CuMnS2 (#115) / HSE06 / calculated VBM–CBM gap: 0.00 eV
Sc3Pt (#63) / r2SCAN / shortest Sc–Pt bond length: 2.72 Å